Calculated properties

According to hybrid DFT (HSE06), tetragonal ZrSnS₄ [P4̄m2] has a cell volume V (Z = 4) of 568.3 Å³.